Simulation summary

We ran r2SCAN+U and HSE06 on FeCo₂GeO₆ (No. 146) (remark: signs depend on the cell's orientation) and found that its piezoelectric stress coefficient (e11) is 0.02 C/m², its piezoelectric stress coefficient (e14) is -0.03 C/m², its piezoelectric stress coefficient (e15) is 0.63 C/m², its piezoelectric stress coefficient (e22) is 0.42 C/m², its piezoelectric stress coefficient (e31) is 0.09 C/m² and its piezoelectric stress coefficient (e33) is 0.26 C/m².

We ran r2SCAN+rVV10 and HSE06 on Ga₄MnZnSe₈ (No. 81) (remark: signs depend on the cell's orientation) and found that its piezoelectric stress coefficient (e14) is 0.07 C/m², its piezoelectric stress coefficient (e15) is 0.02 C/m², its piezoelectric stress coefficient (e31) is 0.00 C/m² and its piezoelectric stress coefficient (e36) is 0.11 C/m².

We ran r2SCAN+rVV10 and r2SCAN on Cd₄SeS₃ (No. 160) (remark: signs depend on the cell's orientation) and found that its piezoelectric stress coefficient (e15) is -0.17 C/m², its piezoelectric stress coefficient (e22) is 0.25 C/m², its piezoelectric stress coefficient (e31) is -0.17 C/m² and its piezoelectric stress coefficient (e33) is 0.37 C/m².

We ran r2SCAN on GeSiON2 (P21) (remark: signs depend on the cell's orientation) and found that its piezoelectric stress coefficient (e14) is 0.05 C/m², its piezoelectric stress coefficient (e16) is -0.19 C/m², its piezoelectric stress coefficient (e21) is -0.16 C/m², its piezoelectric stress coefficient (e22) is 0.34 C/m², its piezoelectric stress coefficient (e23) is -0.02 C/m² and its piezoelectric stress coefficient (e25) is 0.07 C/m².

When SnCdAg₂Se₂S₂ (No. 5) is calculated with r2SCAN+rVV10 and r2SCAN (remark: signs depend on the cell's orientation), the piezoelectric stress coefficient (e34) is -0.22 C/m² and the piezoelectric stress coefficient (e36) is -0.21 C/m².

We ran r2SCAN on AgBaB₃S₆ (No. 9) (remark: signs depend on the cell's orientation) and found that its piezoelectric stress coefficient (e31) is -0.13 C/m², its piezoelectric stress coefficient (e32) is -0.02 C/m², its piezoelectric stress coefficient (e33) is -0.01 C/m² and its piezoelectric stress coefficient (e35) is -0.01 C/m².

We ran r2SCAN+U and HSE06 on NbHfCrO₆ (No. 102) (remark: signs depend on the cell's orientation) and found that its piezoelectric stress coefficient (e15) is -0.25 C/m², its piezoelectric stress coefficient (e31) is -0.38 C/m² and its piezoelectric stress coefficient (e33) is -0.24 C/m².

We ran r2SCAN on ScY₃O₆ (No. 36) (remark: signs depend on the cell's orientation) and found that its piezoelectric stress coefficient (e15) is 0.07 C/m², its piezoelectric stress coefficient (e24) is 0.37 C/m², its piezoelectric stress coefficient (e31) is -0.26 C/m², its piezoelectric stress coefficient (e32) is 0.21 C/m² and its piezoelectric stress coefficient (e33) is -0.19 C/m².

We ran r2SCAN on Cu2SiSeS2 (Imm2) (remark: signs depend on the cell's orientation) and found that its piezoelectric stress coefficient (e15) is 0.10 C/m², its piezoelectric stress coefficient (e24) is 0.01 C/m², its piezoelectric stress coefficient (e31) is 0.05 C/m², its piezoelectric stress coefficient (e32) is -0.01 C/m² and its piezoelectric stress coefficient (e33) is -0.04 C/m².

When SrBaSi₄O₄N₄ (No. 1) is calculated with r2SCAN (remark: signs depend on the cell's orientation), the piezoelectric stress coefficient (e11) is 0.01 C/m², the piezoelectric stress coefficient (e12) is -0.04 C/m², the piezoelectric stress coefficient (e13) is 0.06 C/m², the piezoelectric stress coefficient (e14) is 0.00 C/m², the piezoelectric stress coefficient (e15) is -0.11 C/m² and the piezoelectric stress coefficient (e16) is 0.10 C/m².

When K₃VO₈ (No. 121) is calculated with r2SCAN (remark: signs depend on the cell's orientation), the piezoelectric stress coefficient (e14) is -0.11 C/m² and the piezoelectric stress coefficient (e36) is -0.49 C/m².

We ran r2SCAN on MgCO₃ (No. 150) (remark: signs depend on the cell's orientation) and found that its piezoelectric stress coefficient (e11) is 0.08 C/m² and its piezoelectric stress coefficient (e14) is 0.01 C/m².